Calculated properties

r2SCAN predicts that monoclinic Nb1 O8 Sb3 [Pc, No. 7] (T = 300 K) has a lattice thermal conductivity within one 100 nm grain (a) of 1.8 W/(m K), a lattice thermal conductivity within one 100 nm grain (b) of 2.7 W/(m K) and a lattice thermal conductivity within one 100 nm grain (c) of 2.3 W/(m K).
r2SCAN gives SrPdGa2Ge [Cmcm] an elastic constant (C11) of 108 GPa, an elastic constant (C12) of 62.2 GPa, an elastic constant (C13) of 58.2 GPa, an elastic constant (C22) of 125 GPa, an elastic constant (C23) of 43.7 GPa and an elastic constant (C33) of 117 GPa.
r2SCAN gives a (100)-oriented surface of tetragonal La1 O1 P1 Zn1 [P4/nmm, No. 129] (La1 O1 P1 Zn1-terminated, with La1 O1 P1 Zn1 beneath, from the bulk band edges) a surface ionization energy of 3.94 eV.
HSE06 predicts that NbRuSi [P-6m2] (+3% biaxial strain in the (10-10) plane) has a lowest optical phonon at the zone centre (negative if imaginary) of 121.2 cm⁻¹.
r2SCAN gives tetragonal F6 Ga2 Hf1 [P4_2/mnm, No. 136] an energy above hull of 192 meV/atom, a cohesive energy of 4.86 eV/atom, a density of 4.19 g/cm³ and a formation energy with spin-orbit coupling of -2.930 eV/atom.
r2SCAN+SOC gives holes in Mg3Hf2ZrN6 [C2/m] a Seebeck coefficient at 300 K (doping 1e+18 per cm³) of 566 μV/K, a Seebeck coefficient at 300 K (doping 1e+19 per cm³) of 375 μV/K, a Seebeck coefficient at 300 K (doping 1e+20 per cm³) of 215 μV/K and a Seebeck coefficient at 300 K (doping 1e+21 per cm³) of 81 μV/K.
HSE06+SOC gives monoclinic Ba2 P2 Si1 [P2_1/c, No. 14] a undoped Seebeck coefficient with scattering by density of states (600 K) of -236 μV/K and a undoped Seebeck coefficient with scattering by density of states (900 K) of -234 μV/K.
r2SCAN+rVV10 gives MnO(100) on top of ZnSnSb2(100) a work of separation of 0.35 J/m², a shortest distance across of 2.94 Å and an interface dipole of -0.47 eV.